Computed values

When VPt2S3Se3 (P3m1) is calculated with HISS, the highest spin moment of any atom is 1.972 μB.